Computed values

NaSbF$_{6}$ [Fm-3m, No. 225], [111] axis strained by +3%, remaining dimensions unchanged
functional: r²SCAN
remark: doubtful
shortest distance from Na to its first shell of neighbours: 2.284 Å
longest distance from Na to its first shell of neighbours: 2.284 Å